DFT results

When SrBa2Cl6 (space group P-62m) is calculated with r2SCAN+rVV10, the unit-cell volume (Z = 1) is 245.8 Å³.
We ran MACE-MPA-0 (machine-learned potential) on Os6WNb (space group P-3m1) and found that its unit-cell volume is 240.7 Å³ and its number of atoms in the cell is 16.
When Y5Sr2As4 (space group P-3m1) is calculated with PBEsol, the unit-cell volume is 331.3 Å³ and the number of atoms in the cell is 11.
When moncheite (PtTe2) is calculated with PBE+D3(BJ), the unit-cell volume (Z = 1) is 72.18 Å³ and the volume per atom is 24.06 Å³.